Calculated properties

BiSc₄N₃ (bismuth scandium nitride) (P6₃/mmc) by r²SCAN -> calculated band-gap energy 0.00 eV
yttrium iridate (Y₂Ir₂O₇) (Fd3̄m), neutral vacant O site by r²SCAN -> vacancy-induced change in total magnetic moment 0.11 Bohr magnetons
Mg₃Ge₂ (magnesium germanide) (P4₃2₁2) by r²SCAN -> σ_abs/V for a small spherical nanoparticle in water at λ = 400–700 nm 9.5 μm²/μm³, σ_abs/V for a small spherical nanoparticle in water at λ = 700–1350 nm 3.0 μm²/μm³
Mg₃HgS₂Se₂ (R3m) by PET-MAD-S 1.6 (machine-learned potential) -> formation energy from the elements -1.21 eV per atom
face-centered cubic platinum(110)/L12-ordered CuAu₃(110) stack, coincidence cell 3 by r2SCAN+rVV10 -> ideal work of separation (W_sep) 4.09 J/m2, shortest interatomic distance across the interface 2.62 Å, work function difference (Pt minus CuAu₃) 0.675 eV
C₁₂H₁₄CuO₇P₂ (C2/c) by HSE -> calculated minimum direct band gap 3.79 eV
Mn₇CrO₁₆ (manganese chromium oxide) (P2/m) by r2SCAN+U -> valence band edge splitting ΔE_v between spin channels 0.68 eV, E_CBM(opposite spin) − E_CBM 1.17 eV
gadolinium zirconate pyrochlore, U: 5, valence: 3 by r2SCAN+U, with Gd³⁺ and U = 5 eV -> highest filled 4f level in r2SCAN+U -5.3 eV, energy position of the first unoccupied 4f state from r²SCAN+U 6.6 eV
Fm-3m LiBr(100) on I41/a CaMoO4(001) by r2SCAN+rVV10 -> ideal work of separation (W_sep) 0.653 J/m2, shortest interatomic distance across the interface 2.03 Å, interface dipole potential step ΔV 0.252 eV
La₃PtGe₃ (lanthanum platinum germanide) (C2/m) by r²SCAN -> mean Bader atomic volume of lanthanum 24.1 Å^3, mean Bader atomic volume of platinum 26.9 Å^3, mean Bader atomic volume of germanium 26.0 Å^3
MgAg₃ intermetallic, (0001) film, ~7 Å thick, outermost Ag replaced by Zn by HSE -> calculated band-gap energy 0.00 eV
RbSrSb (rubidium strontium antimonide) (P4/nmm) by r2SCAN+rVV10 -> modulus of rigidity 8 GPa, Young's modulus of elasticity 20 GPa